Calculated properties

We ran GGA-PBEsol on GeSi3C4 (space group No. 115) (uniaxial strain ∥ [001]: -3%) and found that its lowest optical phonon at the zone centre (negative if imaginary) is 209.9 cm⁻¹.
When amorphous Ni61Al25Nb9Ta5 is calculated with r²SCAN (remark: a learned potential made the glass; some cells are partly ordered), the density is 8.02 g/cm³.
When Ge2C (space group No. 119) is calculated with r²SCAN, the lattice constant a is 3.479 Å, the lattice constant c is 14.93 Å, the density is 5.782 g/cm³ and the mean distance to the nearest neighbour is 2.097 Å.
When a F dopant on an O site (F_O) in silver metagermanate (space group No. 19) (4a site at x = 0.15, y = 0.92, z = 0.96, in equilibrium with the competing phases the host would decompose into) is calculated with r2SCAN with HSE06 band edges, the formation energy with Fermi level at valence band top (charge 0) is 1.39 eV.
When vanadium digermanide (space group No. 139) (shear strain of +1.8% between the [001] and [110] directions) is calculated with HSE06, the lowest optical phonon at the zone centre (negative if imaginary) is 169.5 cm⁻¹.
When Y5Mg4Ru (space group P4/mmm) is calculated with r²SCAN, the magnetisation is 0.027 T and the spin polarisation at Fermi level is 12 %.
When Mg2NbN3 (space group No. 15) is calculated with r²SCAN, the mean phonon frequency (Mg) is 317 cm-1, the mean phonon frequency (Nb) is 252 cm-1 and the mean phonon frequency (N) is 527 cm-1.
We ran r2SCAN with HSE06 band edges on an As antisite on the Cu site (As_Cu) in aktashite (Cu6Hg3As4S12) (Wyckoff position 9b at (0.03, 0.6, 0)) (remark: further charges may be stable) and found that its unpaired electrons (charge +2) is 0.00, its unpaired electrons (charge +1) is 1 and its unpaired electrons (charge 0) is 0.00.
When a F dopant on a Te site (F_Te) in CdZn3Te4 (space group No. 215) is calculated with HSE06, the transition level above valence band (+1/-1) is 1.30 eV and the transition level below conduction band (+1/-1) is 0.74 eV.
When SrAg2Si2 (space group No. 139) is calculated with r²SCAN, the compliances at 0 K (S11 + S12) is 8.15 1/TPa, the compliances at 0 K (S13) is -3.20 1/TPa and the compliances at 0 K (S33) is 9.77 1/TPa.
We ran r2SCAN+rVV10 with HSE06 band edges on P21/c HfO2 (10-1) on top of P41212 SiO2 (100) and found that its valence offset (film less substrate) is 0.20 eV and its conduction offset (film less substrate) is -1.69 eV.
When NaLiThBr6 (space group P-31c) is calculated with r2SCAN+rVV10 shifted to the HSE06 gap, the refractive index at long wavelengths is 1.83, the electronic permittivity is 3.33, the refractive index at 589 nm is 1.86, the birefringence at long wavelengths is 0.018, the birefringence at 589 nm is 0.020 and the Abbe number is 31.
When Mo2Ni3Si (space group No. 38) is calculated with r²SCAN, the plasma frequency is 2.47 eV, the rms Fermi velocity is 1.98 ×10⁵ m/s, the resistivity times mean free path is 17.2 ×10⁻¹⁶ Ω m², the lowest plasma frequency is 2.01 eV, the highest plasma frequency is 2.78 eV and the resistivity times mean free path along best axis is 13.3 ×10⁻¹⁶ Ω m².
When Ag5VO4F2 (space group Amm2) is calculated with r2SCAN+SOC (remark: The undoped crystal's own electrons and holes change the coefficient by 10 μV/K or more up to 10¹⁹ per cm³ at 900 K, and the second set's often at heavier doping and lower temperature too. Those values hang on the gap, and on giving electrons and holes the same relaxation time. r2SCAN usually makes a gap too narrow. HSE06 gives these bands a gap of 1.97 eV), the undoped carriers of each sign (600 K) is 2e+16 per cm³ and the undoped carriers of each sign (900 K) is 8.7e+17 per cm³.
When Ca5Ni4 (space group C2/m) is calculated with r²SCAN, the permittivity at 633 nm (ε1) is -1.9 and the permittivity at 633 nm (ε2) is 15.
When orthorhombic perovskite bismuth indate (space group No. 33) (evaluated at temperature T = 300 K) is calculated with r²SCAN, the lattice thermal conductivity (a) is 3.4 W/(m K), the lattice thermal conductivity (b) is 3.0 W/(m K) and the lattice thermal conductivity (c) is 2.9 W/(m K).
When electrons as charge carriers in Ba3SnO (space group No. 74) is calculated with r2SCAN+SOC (remark: The undoped crystal's own electrons and holes change the coefficient by 10 μV/K or more up to 10¹⁹ per cm³ at 300 K, up to 10²⁰ at 600 K and up to 10²⁰ at 900 K, and the second set's often at heavier doping and lower temperature too. Those values, of which some even have their sign reversed, hang on the gap, and on giving electrons and holes the same relaxation time. r2SCAN can close a real gap), the Seebeck coefficient at 900 K (doping 1e+18 per cm³) is 25 μV/K, the Seebeck coefficient at 900 K (doping 1e+19 per cm³) is 14 μV/K, the Seebeck coefficient at 900 K (doping 1e+20 per cm³) is -79 μV/K and the Seebeck coefficient at 900 K (doping 1e+21 per cm³) is -113 μV/K.
We ran r2SCAN+rVV10 on Pd (111) on a C54-structured TiSi2 (111) substrate and found that its spacing is 1.40 Å.
When Ni (111) on a MgTiO3 (0001) substrate is calculated with r2SCAN+rVV10 (remark: this method failed a lab check: a work of adhesion's change between two substrates), the work of separation is 0.91 J/m², the work of adhesion (at most twice the metal's surface energy) is 0.91 J/m² and the contact angle is 129 degrees.
When Ba3SrS4 (space group No. 123) is calculated with r2SCAN+rVV10, the electron density of states mass is 0.75 m_e, the effective density of conduction states at 300 K is 1.6e+19 per cm³, the distance to the next conduction band is 0.00 eV, the hole mass is 0.92 m_e, the hole density of states mass is 2.8 m_e and the effective density of valence states at 300 K is 1.2e+20 per cm³.
We ran r²SCAN on Mg2Rh12P7 (space group No. 174) and found that its mean Bader charge (Mg) is 1.67 e, its mean Bader charge (Rh) is -0.20 e and its mean Bader charge (P) is -0.13 e.
When BaGa2Ge2O8 (space group No. 15) is calculated with r²SCAN, the hole mass (at 16° from [10−1]) is 14 m_e and the hole mass (at 9° from [101]) is 40 m_e.
We ran r2SCAN with HSE06 band edges on N on Se's site in Mg2SeS (space group R-3m) (in the growth that favours it most) (remark: further charges may be stable) and found that its formation energy with Fermi level at valence band top (charge 0) is 2.23 eV and its formation energy with Fermi level at valence band top (charge -1) is 2.37 eV.
We ran r²SCAN on SrRuIrO6 (space group No. 149) and found that its distance to the next valence band of its spin is 0.09 eV.